Computed values

crystal; space group; system; functional; remark; result
Er(OH)3; P63/m; -; r2SCAN; -; "electron eff. mass (ab plane) 0.60 m_e; m_e*[001] 0.55 m_e"
P63/mmc NiAs(10-10) on top of Pcca BiGaO3(001); -; -; r2SCAN+rVV10 with HSE06 band edges; this method failed a lab check: a barrier's change between two metals on one substrate; "n-type barrier height 0.261 eV; p-type barrier height 2.68 eV"
Cs2LiPO4; Cmc21; CB electrons; r2SCAN + SOC; -; "max. power factor/τ (T = 300 K) 2.8 ×10¹⁰ W/(m K² s); max. power factor/τ (T = 600 K) 7.5 ×10¹⁰ W/(m K² s); max. power factor/τ (T = 900 K) 13 ×10¹⁰ W/(m K² s)"
Cu2Cr3HfSe8; R-3m; -; r2SCAN; -; "J_s 0.33 T; spin polarisation at the Fermi level 54 %"
AlHBr4; C2/c; -; r2SCAN+rVV10; -; "H–Br nearest-neighbor distance 1.71 Å; Al–Br nearest-neighbor distance 2.47 Å"
MgAl2Se4; R-3m; -; HSE06; -; "calculated E_g^dir 2.00 eV; calculated E_g (with SOC) 1.86 eV"
In2SeCl4; I4/mmm; -; SCAN+rVV10; -; enthalpy of formation -0.7 eV atom⁻¹
TaNbCu3Al3; P4mm; -; MS-PBEl; -; enthalpy of formation -0.1 eV atom⁻¹
Ba2Mg4Sn3Sb; P-4m2; neutral Sb on the Mg site (Sb_Mg) (site 1 of 3), pure-element reservoirs, 40-atom supercell; HSE06; doubtful: it includes the strain energy of another functional's geometry; defect formation energy 1.0 eV
LiMn(CO3)2; P-1; at 300 K; r2SCAN+U; -; "third- to second-order force ratio F_3/F_2 in percent at classical thermal displacements 13; four-phonon scattering as a percentage of all scattering of heat-carrying phonons 19"
P-3m1 Ta2C(10-10) on P21/c BaO2H2(001); -; -; r2SCAN+rVV10; -; "d_min (film–substrate) 1.99 Å; interfacial dipole energy 3.46 eV"
Sc2Ag2Cu2MgIn; P-4m2; lattice fixed to that of Sc2Ag2Cu2InGa; PBEsol; -; "electronic density of states near the Fermi level (within about 0.2 eV) 0.525 states/eV per atom; shear modulus (VRH average) 41.85 GPa; E_VRH 111.9 GPa; single-crystal elastic constant C11 189.7 GPa; single-crystal elastic constant C12 51.73 GPa; single-crystal elastic constant C13 101.5 GPa"